First-principles data

## C10H12O8 (P-1)
r2SCAN+rVV10 results
unit-cell volume (Z = 1): 277.2 Å³

## Al3GaP3Sb (Amm2)
GFN1-xTB (tight binding) results
unit cell volume: 359.7 Å³
number of formula units Z: 2

## SrSe4 (Cmmm)
TM results
unit-cell volume (Z = 2): 275.8 Å³

## VZr2C (P-6m2)
r2SCAN+SOC results
unit-cell volume: 129.8 Å³
number of atoms in the cell: 8

## Sn3Cu2Sc3 (P-62m)
DFT (PBEsol) results
volume of the conventional unit cell: 155.3 Å³
number of atoms in the cell: 8

## OsNiNa2O6 (P21/c)
PBE+U results
unit cell volume: 228.4 Å³
number of atoms in the cell: 20

## Cd2Zr (I41/amd)
PET-OMat-S (machine-learned potential) results
unit cell volume: 523.5 Å³
number of atoms in the cell: 24

## Cs2AgSbI6 (P4/mmm)
MACE-MPA-0 (machine-learned potential) results
volume of the conventional unit cell (10 atoms): 458.2 Å³

## PbFCl-type ZrOS
HSE06 hybrid DFT results
unit cell volume (6 atoms): 81.36 Å³

## MnYSiN (P4/nmm)
DFT (PBEsol) results
unit-cell volume: 109.1 Å³
number of formula units Z: 2

## La8SiGe7 (Cm)
HSE06 hybrid DFT results
conventional cell volume: 856.2 Å³
number of formula units Z: 2
volume per atom: 26.76 Å³

## ordered Ge0.4Si0.6 (C2/c)
PET-MAD-S 1.6 (machine-learned potential) results
unit-cell volume (20 atoms): 422.5 Å³